Calculated properties

KCuF2 [No. 123] by PBE+D3(BJ) -> unit cell volume 61.10 Å³, number of atoms in the cell 4, volume per atom 15.27 Å³
Ba2Pd4GaSn [Pmm2] by r2SCAN+rVV10 -> unit cell volume (8 atoms) 194.4 Å³
HgZnS2 [No. 123] by PET-OMAD-S (machine-learned potential) -> unit cell volume 72.68 Å³, number of atoms in the cell 4, volume per atom 18.17 Å³
Hf3GeO8 [No. 65] by r2SCAN -> unit cell volume (24 atoms) 249.0 Å³